Compound  Space group  System  Method  Remark  Result
La3TeO9B  P63  n-type conduction  r2SCAN+SOC  -  300 K Seebeck coefficient when doped to 1e+18 carriers per cubic centimeter -519 μV/K; 300 K Seebeck coefficient when doped to 1e+19 carriers per cubic centimeter -323 μV/K; 300 K Seebeck coefficient when doped to 1e+20 carriers per cubic centimeter -146 μV/K; 300 K Seebeck coefficient when doped to 1e+21 carriers per cubic centimeter -50 μV/K
C9H9Br2CuN2  C2/m  n-type conduction  r2SCAN+SOC  The undoped crystal's own electrons and holes change the coefficient by 10 μV/K or more up to 10¹⁹ per cm³ at 300 K, up to 10²⁰ at 600 K and up to 10²¹ at 900 K, and the second set's often at heavier doping and lower temperature too. Those values hang on the gap, and on giving electrons and holes the same relaxation time. r2SCAN usually makes a gap too narrow. HSE06 gives these bands a gap of 1.19 eV  300 K Seebeck coefficient when doped to 1e+18 carriers per cubic centimeter -396 μV/K; 300 K Seebeck coefficient when doped to 1e+19 carriers per cubic centimeter -471 μV/K; 300 K Seebeck coefficient when doped to 1e+20 carriers per cubic centimeter -291 μV/K; 300 K Seebeck coefficient when doped to 1e+21 carriers per cubic centimeter -97 μV/K
W2Ca3N6  I4/mmm  mobile holes (h⁺)  r2SCAN+SOC  The undoped crystal's own electrons and holes change the coefficient by 10 μV/K or more up to 10²¹ per cm³ at 300 K, up to 10²¹ at 600 K and up to 10²¹ at 900 K, and the second set's often at heavier doping and lower temperature too. Those values hang on the overlap, and on giving electrons and holes the same relaxation time. r2SCAN can close a real gap. HSE06 gives these bands no gap  300 K Seebeck coefficient when doped to 1e+18 carriers per cubic centimeter 3 μV/K; 300 K Seebeck coefficient when doped to 1e+19 carriers per cubic centimeter 3 μV/K; 300 K Seebeck coefficient when doped to 1e+21 carriers per cubic centimeter 4 μV/K
BaNaP  P-62m  n-type conduction  r2SCAN+SOC  -  300 K Seebeck coefficient when doped to 1e+18 carriers per cubic centimeter -402 μV/K; 300 K Seebeck coefficient when doped to 1e+19 carriers per cubic centimeter -213 μV/K; 300 K Seebeck coefficient when doped to 1e+20 carriers per cubic centimeter -74 μV/K; 300 K Seebeck coefficient when doped to 1e+21 carriers per cubic centimeter -20 μV/K
V4Ba3O13  C2/c  n-type conduction  r2SCAN+SOC  The electrons are so heavy that they may hop rather than move in bands, which the calculation assumes  300 K Seebeck coefficient when doped to 1e+18 carriers per cubic centimeter -742 μV/K; 300 K Seebeck coefficient when doped to 1e+19 carriers per cubic centimeter -543 μV/K; 300 K Seebeck coefficient when doped to 1e+20 carriers per cubic centimeter -344 μV/K; 300 K Seebeck coefficient when doped to 1e+21 carriers per cubic centimeter -139 μV/K
AgGaS2O8  C2/m  n-type conduction  HSE06+SOC  -  300 K Seebeck coefficient when doped to 1e+18 carriers per cubic centimeter -400 μV/K; 300 K Seebeck coefficient when doped to 1e+19 carriers per cubic centimeter -210 μV/K; 300 K Seebeck coefficient when doped to 1e+20 carriers per cubic centimeter -67 μV/K
Cd2MgO3  Cmc21  mobile holes (h⁺)  HSE06+SOC  -  300 K Seebeck coefficient when doped to 1e+18 carriers per cubic centimeter 672 μV/K; 300 K Seebeck coefficient when doped to 1e+19 carriers per cubic centimeter 474 μV/K; 300 K Seebeck coefficient when doped to 1e+20 carriers per cubic centimeter 282 μV/K; 300 K Seebeck coefficient when doped to 1e+21 carriers per cubic centimeter 125 μV/K
ordered Mg0.5Hg0.25Cd0.25Se  I-42m  mobile holes (h⁺)  HSE06+SOC  -  300 K Seebeck coefficient when doped to 1e+18 carriers per cubic centimeter 499 μV/K; 300 K Seebeck coefficient when doped to 1e+19 carriers per cubic centimeter 311 μV/K; 300 K Seebeck coefficient when doped to 1e+20 carriers per cubic centimeter 160 μV/K; 300 K Seebeck coefficient when doped to 1e+21 carriers per cubic centimeter 57 μV/K
Mg(H2PO4)2·4H2O  P-1  n-type conduction  HSE06+SOC  -  300 K Seebeck coefficient when doped to 1e+18 carriers per cubic centimeter -406 μV/K; 300 K Seebeck coefficient when doped to 1e+19 carriers per cubic centimeter -215 μV/K; 300 K Seebeck coefficient when doped to 1e+20 carriers per cubic centimeter -68 μV/K
antifluorite SnMg2  Fm-3m  n-type conduction  r2SCAN+SOC  The undoped crystal's own electrons and holes change the coefficient by 10 μV/K or more up to 10¹⁹ per cm³ at 300 K, up to 10²⁰ at 600 K and up to 10²⁰ at 900 K, and the second set's often at heavier doping and lower temperature too. Those values hang on the gap, and on giving electrons and holes the same relaxation time. r2SCAN usually makes a gap too narrow. HSE06 gives these bands a gap of 0.03 eV  300 K Seebeck coefficient when doped to 1e+18 carriers per cubic centimeter -70 μV/K; 300 K Seebeck coefficient when doped to 1e+19 carriers per cubic centimeter -174 μV/K; 300 K Seebeck coefficient when doped to 1e+20 carriers per cubic centimeter -100 μV/K; 300 K Seebeck coefficient when doped to 1e+21 carriers per cubic centimeter -43 μV/K
AlLaGe  I41md  n-type conduction  HSE06+SOC  -  300 K Seebeck coefficient when doped to 1e+18 carriers per cubic centimeter -9 μV/K; 300 K Seebeck coefficient when doped to 1e+19 carriers per cubic centimeter -12 μV/K; 300 K Seebeck coefficient when doped to 1e+20 carriers per cubic centimeter -35 μV/K; 300 K Seebeck coefficient when doped to 1e+21 carriers per cubic centimeter -45 μV/K
Sn6SiO8  F-43m  n-type conduction  HSE06+SOC  -  300 K Seebeck coefficient when doped to 1e+18 carriers per cubic centimeter -516 μV/K; 300 K Seebeck coefficient when doped to 1e+19 carriers per cubic centimeter -320 μV/K; 300 K Seebeck coefficient when doped to 1e+20 carriers per cubic centimeter -141 μV/K; 300 K Seebeck coefficient when doped to 1e+21 carriers per cubic centimeter -37 μV/K
fluorite-type HgF2  -  mobile holes (h⁺)  HSE06+SOC  -  300 K Seebeck coefficient when doped to 1e+18 carriers per cubic centimeter 613 μV/K; 300 K Seebeck coefficient when doped to 1e+19 carriers per cubic centimeter 416 μV/K; 300 K Seebeck coefficient when doped to 1e+20 carriers per cubic centimeter 229 μV/K; 300 K Seebeck coefficient when doped to 1e+21 carriers per cubic centimeter 124 μV/K
Ba2TeO5  C2/c  n-type conduction  HSE06+SOC  -  300 K Seebeck coefficient when doped to 1e+18 carriers per cubic centimeter -412 μV/K; 300 K Seebeck coefficient when doped to 1e+19 carriers per cubic centimeter -221 μV/K; 300 K Seebeck coefficient when doped to 1e+20 carriers per cubic centimeter -74 μV/K; 300 K Seebeck coefficient when doped to 1e+21 carriers per cubic centimeter -19 μV/K
Cu2GeO3  Cc  mobile holes (h⁺)  r2SCAN+SOC  The undoped crystal's own electrons and holes change the coefficient by 10 μV/K or more up to 10¹⁸ per cm³ at 300 K, up to 10²⁰ at 600 K and up to 10²¹ at 900 K, and the second set's often at heavier doping and lower temperature too. Those values, of which some even have their sign reversed, hang on the gap, and on giving electrons and holes the same relaxation time. r2SCAN usually makes a gap too narrow. HSE06 gives these bands a gap of 1.53 eV  300 K Seebeck coefficient when doped to 1e+18 carriers per cubic centimeter 456 μV/K; 300 K Seebeck coefficient when doped to 1e+19 carriers per cubic centimeter 513 μV/K; 300 K Seebeck coefficient when doped to 1e+20 carriers per cubic centimeter 318 μV/K; 300 K Seebeck coefficient when doped to 1e+21 carriers per cubic centimeter 126 μV/K
lapieite (NiCuSbS3)  -  mobile holes (h⁺)  HSE06+SOC  -  300 K Seebeck coefficient when doped to 1e+18 carriers per cubic centimeter 577 μV/K; 300 K Seebeck coefficient when doped to 1e+19 carriers per cubic centimeter 380 μV/K; 300 K Seebeck coefficient when doped to 1e+20 carriers per cubic centimeter 193 μV/K; 300 K Seebeck coefficient when doped to 1e+21 carriers per cubic centimeter 74 μV/K
BiP3O9  P21/c  mobile holes (h⁺)  r2SCAN+SOC  -  300 K Seebeck coefficient when doped to 1e+18 carriers per cubic centimeter 609 μV/K; 300 K Seebeck coefficient when doped to 1e+19 carriers per cubic centimeter 411 μV/K; 300 K Seebeck coefficient when doped to 1e+20 carriers per cubic centimeter 219 μV/K; 300 K Seebeck coefficient when doped to 1e+21 carriers per cubic centimeter 67 μV/K
ZnTe  P6422  mobile holes (h⁺)  r2SCAN+SOC  The undoped crystal's own electrons and holes change the coefficient by 10 μV/K or more up to 10¹⁸ per cm³ at 900 K, and the second set's often at heavier doping and lower temperature too. Those values hang on the gap, and on giving electrons and holes the same relaxation time. r2SCAN usually makes a gap too narrow. HSE06 gives these bands a gap of 1.28 eV  300 K Seebeck coefficient when doped to 1e+18 carriers per cubic centimeter 444 μV/K; 300 K Seebeck coefficient when doped to 1e+19 carriers per cubic centimeter 247 μV/K; 300 K Seebeck coefficient when doped to 1e+20 carriers per cubic centimeter 81 μV/K
NiFeTi2Sb2  R3m  mobile holes (h⁺)  HSE06+SOC  -  300 K Seebeck coefficient when doped to 1e+18 carriers per cubic centimeter 638 μV/K; 300 K Seebeck coefficient when doped to 1e+19 carriers per cubic centimeter 441 μV/K; 300 K Seebeck coefficient when doped to 1e+20 carriers per cubic centimeter 256 μV/K; 300 K Seebeck coefficient when doped to 1e+21 carriers per cubic centimeter 117 μV/K
ordered GeTe0.8Se0.2  C2/m  mobile holes (h⁺)  r2SCAN+SOC  The undoped crystal's own electrons and holes change the coefficient by 10 μV/K or more up to 10¹⁸ per cm³ at 300 K, up to 10¹⁹ at 600 K and up to 10²⁰ at 900 K, and the second set's often at heavier doping and lower temperature too. Those values hang on the gap, and on giving electrons and holes the same relaxation time. r2SCAN usually makes a gap too narrow. HSE06 gives these bands a gap of 0.28 eV  300 K Seebeck coefficient when doped to 1e+18 carriers per cubic centimeter 167 μV/K; 300 K Seebeck coefficient when doped to 1e+19 carriers per cubic centimeter 106 μV/K; 300 K Seebeck coefficient when doped to 1e+20 carriers per cubic centimeter 73 μV/K; 300 K Seebeck coefficient when doped to 1e+21 carriers per cubic centimeter 31 μV/K
InMgDy  P-62m  n-type conduction  HSE06  -  300 K Seebeck coefficient when doped to 1e+18 carriers per cubic centimeter -11 μV/K; 300 K Seebeck coefficient when doped to 1e+19 carriers per cubic centimeter -11 μV/K; 300 K Seebeck coefficient when doped to 1e+20 carriers per cubic centimeter -11 μV/K; 300 K Seebeck coefficient when doped to 1e+21 carriers per cubic centimeter -11 μV/K
NbNaN2  R-3m  mobile holes (h⁺)  HSE06+SOC  -  300 K Seebeck coefficient when doped to 1e+18 carriers per cubic centimeter 506 μV/K; 300 K Seebeck coefficient when doped to 1e+19 carriers per cubic centimeter 314 μV/K; 300 K Seebeck coefficient when doped to 1e+20 carriers per cubic centimeter 150 μV/K; 300 K Seebeck coefficient when doped to 1e+21 carriers per cubic centimeter 56 μV/K
Bi2CaO6  P42/mnm  mobile holes (h⁺)  HSE06+SOC  -  300 K Seebeck coefficient when doped to 1e+18 carriers per cubic centimeter 602 μV/K; 300 K Seebeck coefficient when doped to 1e+19 carriers per cubic centimeter 404 μV/K; 300 K Seebeck coefficient when doped to 1e+20 carriers per cubic centimeter 213 μV/K; 300 K Seebeck coefficient when doped to 1e+21 carriers per cubic centimeter 64 μV/K
TiSrGeO5  P21/c  n-type conduction  HSE06+SOC  -  300 K Seebeck coefficient when doped to 1e+18 carriers per cubic centimeter -540 μV/K; 300 K Seebeck coefficient when doped to 1e+19 carriers per cubic centimeter -345 μV/K; 300 K Seebeck coefficient when doped to 1e+20 carriers per cubic centimeter -172 μV/K; 300 K Seebeck coefficient when doped to 1e+21 carriers per cubic centimeter -75 μV/K